Calculated properties

- TeSe4 (space group Cc): hybrid DFT (HSE06) m*_DOS,h (HSE06) 2.45 m_e, HSE06 hole complexity factor 4.8, minimum effective mass of holes over all directions at the HSE06 level 0.36 m_e, HSE06 hole effective mass along the heaviest direction 19.9 m_e, smallest HSE06 direct gap between the top two valence bands near the band edge 0.27 eV, assured hole complexity factor calculated with the HSE06 hybrid functional 4.8
- MgIn2N2 (space group R-3m): hybrid DFT (HSE06) m*_DOS,h (HSE06) 3.82 m_e, HSE06 hole complexity factor 19.2, minimum effective mass of holes over all directions at the HSE06 level 0.20 m_e, HSE06 hole effective mass along the heaviest direction 3.94 m_e, smallest HSE06 direct gap between the top two valence bands near the band edge 0.37 eV, assured hole complexity factor calculated with the HSE06 hybrid functional 19.2